r2SCAN meta-GGA gives Au₂Bi₂PtSn₂ [C2/m, monoclinic] a calculated E_gap of 0.00 eV. r2SCAN meta-GGA gives LiPr(SO4)2 [P21/c] (remark: 4f levels left out) a ΔE_hull of 0.0 meV per atom and a density of 3.58 g/cm^3. Measurements on LiPr(SO4)2 (P21/c) find a density of 3.57 g/cm³ (monoclinic, pycnometry). HSE06 hybrid DFT predicts that Al₃MoPtTi [Amm2, orthorhombic] has a bulk elastic modulus of 170 GPa. r2SCAN+rVV10 predicts that amorphous Al38Y32Si30 oxynitride with 13% N (remark: a learned potential made the glass) has a Cahill–Pohl κ_min at 300 K of 1.1 W m⁻¹ K⁻¹, a high-temperature limit of the Cahill-Pohl minimum thermal conductivity of 1.4 W m⁻¹ K⁻¹, a longitudinal elastic wave speed of 6.30 km s⁻¹ and a transverse sound velocity of 3.43 km s⁻¹.